## La$_6$CoIn$_2$ (#12)
r²SCAN results
E above hull: 15 meV atom⁻¹
atomization energy per atom: 4.04 eV atom⁻¹
DOS at the Fermi level: 0.92 per eV per atom
unrenormalised electronic heat capacity coefficient: 19.44 mJ/(mol K²)
ρ: 6.51 g/cm³

## Ti$_2$Ru$_5$AlB$_2$ (#127)
r²SCAN results
E above hull: 0.0 meV atom⁻¹
atomization energy per atom: 6.36 eV atom⁻¹
DOS at the Fermi level: 0.54 per eV per atom
unrenormalised electronic heat capacity coefficient: 12.6 mJ/(mol K²)
ρ: 8.68 g/cm³

## Hf$_3$CuZn$_3$ (#44)
r²SCAN results
E above hull: 55 meV atom⁻¹
atomization energy per atom: 4.11 eV atom⁻¹
DOS at the Fermi level: 0.78 per eV per atom
unrenormalised electronic heat capacity coefficient: 12.81 mJ/(mol K²)
ρ: 10.99 g/cm³
heat of formation with spin-orbit effects included: -0.196 eV atom⁻¹

## NaCl-type ThAs
r²SCAN+rVV10 results
E above hull: 0.0 meV atom⁻¹
atomization energy per atom: 6.31 eV atom⁻¹
DOS at the Fermi level: 0.64 per eV per atom
unrenormalised electronic heat capacity coefficient: 3.02 mJ/(mol K²)
ρ: 9.48 g/cm³
heat of formation with spin-orbit effects included: -1.601 eV atom⁻¹

## CaPtAg (Cmcm)
r²SCAN results
E above hull: 64 meV atom⁻¹
atomization energy per atom: 4.16 eV atom⁻¹
DOS at the Fermi level: 0.30 per eV per atom
unrenormalised electronic heat capacity coefficient: 2.10 mJ/(mol K²)
ρ: 9.15 g/cm³
heat of formation with spin-orbit effects included: -0.581 eV atom⁻¹

## SiSe$_2$F$_5$ (#12)
r²SCAN+rVV10 results
E above hull: 56 meV atom⁻¹
atomization energy per atom: 4.19 eV atom⁻¹
DOS at the Fermi level: 0.11 per eV per atom
unrenormalised electronic heat capacity coefficient: 2.00 mJ/(mol K²)
ρ: 3.76 g/cm³

## YNi3P2 (C2/m)
r²SCAN results
E above hull: 57 meV atom⁻¹
atomization energy per atom: 5.08 eV atom⁻¹
DOS at the Fermi level: 0.67 per eV per atom
unrenormalised electronic heat capacity coefficient: 9.48 mJ/(mol K²)
ρ: 6.72 g/cm³

## CuNb$_3$Se$_6$ (#193)
r²SCAN results
E above hull: 24 meV atom⁻¹
atomization energy per atom: 4.73 eV atom⁻¹
DOS at the Fermi level: 0.65 per eV per atom
unrenormalised electronic heat capacity coefficient: 15.4 mJ/(mol K²)
ρ: 6.62 g/cm³

## La2InSi2 (P4/mbm)
r²SCAN results
E above hull: 16 meV atom⁻¹
atomization energy per atom: 4.67 eV atom⁻¹
DOS at the Fermi level: 0.45 per eV per atom
unrenormalised electronic heat capacity coefficient: 5.30 mJ/(mol K²)
ρ: 5.82 g/cm³

## PtTe$_2$ (#63)
r²SCAN+rVV10 results
E above hull: 69 meV atom⁻¹
atomization energy per atom: 4.07 eV atom⁻¹
DOS at the Fermi level: 0.33 per eV per atom
unrenormalised electronic heat capacity coefficient: 2.31 mJ/(mol K²)
ρ: 10.07 g/cm³
heat of formation with spin-orbit effects included: -0.329 eV atom⁻¹
measured: PtTe2 (P-3m1): formation enthalpy -14 kcal/mol (298 K); PtTe2 (moncheite, P-3m1): density 10.16 g/cm³

## CaNi$_2$Ga$_2$ (#129)
r²SCAN results
E above hull: 50 meV atom⁻¹
atomization energy per atom: 3.86 eV atom⁻¹
DOS at the Fermi level: 0.60 per eV per atom
unrenormalised electronic heat capacity coefficient: 7.05 mJ/(mol K²)
ρ: 6.01 g/cm³

## V7Mo3Cr2 (I4/mmm)
r²SCAN results
E above hull: 45 meV atom⁻¹
atomization energy per atom: 4.75 eV atom⁻¹
DOS at the Fermi level: 0.97 per eV per atom
unrenormalised electronic heat capacity coefficient: 27.6 mJ/(mol K²)
ρ: 7.60 g/cm³

## Pd4Pt4Bi (I4/mmm)
r²SCAN results
E above hull: 17 meV atom⁻¹
atomization energy per atom: 4.70 eV atom⁻¹
DOS at the Fermi level: 0.95 per eV per atom
unrenormalised electronic heat capacity coefficient: 20.25 mJ/(mol K²)
ρ: 16.33 g/cm³
heat of formation with spin-orbit effects included: -0.070 eV atom⁻¹

## Pd2Pt3Cu (P-3m1)
r²SCAN results
E above hull: 13 meV atom⁻¹
atomization energy per atom: 4.94 eV atom⁻¹
DOS at the Fermi level: 1.42 per eV per atom
unrenormalised electronic heat capacity coefficient: 20.04 mJ/(mol K²)
ρ: 16.33 g/cm³
heat of formation with spin-orbit effects included: -0.086 eV atom⁻¹

## CrB-type ScGa
r²SCAN results
E above hull: 0.0 meV atom⁻¹
atomization energy per atom: 4.12 eV atom⁻¹
DOS at the Fermi level: 0.65 per eV per atom
unrenormalised electronic heat capacity coefficient: 3.06 mJ/(mol K²)
ρ: 4.78 g/cm³

## Sr$_3$La$_4$Se$_8$ (#12)
r²SCAN+rVV10 results
E above hull: 69 meV atom⁻¹
atomization energy per atom: 5.24 eV atom⁻¹
DOS at the Fermi level: 0.31 per eV per atom
unrenormalised electronic heat capacity coefficient: 11.1 mJ/(mol K²)
ρ: 5.22 g/cm³

## ScZrCuZn (#216)
r²SCAN results
E above hull: 54 meV atom⁻¹
atomization energy per atom: 4.01 eV atom⁻¹
DOS at the Fermi level: 0.70 per eV per atom
unrenormalised electronic heat capacity coefficient: 6.56 mJ/(mol K²)
ρ: 6.18 g/cm³

## YMgPd2Ga2 (P-3m1)
r²SCAN results
E above hull: 39 meV atom⁻¹
atomization energy per atom: 4.06 eV atom⁻¹
DOS at the Fermi level: 0.45 per eV per atom
unrenormalised electronic heat capacity coefficient: 6.42 mJ/(mol K²)
ρ: 7.04 g/cm³

## ScMgPdAl (#216)
r²SCAN results
E above hull: 97 meV atom⁻¹
atomization energy per atom: 3.95 eV atom⁻¹
DOS at the Fermi level: 0.23 per eV per atom
unrenormalised electronic heat capacity coefficient: 2.12 mJ/(mol K²)
ρ: 4.95 g/cm³

## Mg$_2$HfFe$_9$ (#166)
r²SCAN results
E above hull: 143 meV atom⁻¹
atomization energy per atom: 4.24 eV atom⁻¹
DOS at the Fermi level: 0.63 per eV per atom
unrenormalised electronic heat capacity coefficient: 17.9 mJ/(mol K²)
ρ: 7.22 g/cm³
heat of formation with spin-orbit effects included: 0.077 eV atom⁻¹

## Sr$_2$Au$_5$Ga$_3$ (#115)
r²SCAN results
E above hull: 61 meV atom⁻¹
atomization energy per atom: 3.49 eV atom⁻¹
DOS at the Fermi level: 0.26 per eV per atom
unrenormalised electronic heat capacity coefficient: 6.2 mJ/(mol K²)
ρ: 10.46 g/cm³
heat of formation with spin-orbit effects included: -0.572 eV atom⁻¹

## NaCa2PaSe4 (P2/m)
r²SCAN+rVV10 results
E above hull: 45 meV atom⁻¹
atomization energy per atom: 4.79 eV atom⁻¹
DOS at the Fermi level: 0.16 per eV per atom
unrenormalised electronic heat capacity coefficient: 3.04 mJ/(mol K²)
ρ: 5.26 g/cm³
heat of formation with spin-orbit effects included: -1.878 eV atom⁻¹

## Ca$_2$Cu$_5$Zn$_4$ (#69)
r²SCAN results
E above hull: 48 meV atom⁻¹
atomization energy per atom: 2.85 eV atom⁻¹
DOS at the Fermi level: 0.41 per eV per atom
unrenormalised electronic heat capacity coefficient: 10.7 mJ/(mol K²)
ρ: 5.97 g/cm³

## LaMg$_9$Ag$_2$ (#141)
r²SCAN results
E above hull: 0.0 meV atom⁻¹
atomization energy per atom: 2.24 eV atom⁻¹
DOS at the Fermi level: 0.41 per eV per atom
unrenormalised electronic heat capacity coefficient: 11.6 mJ/(mol K²)
ρ: 3.50 g/cm³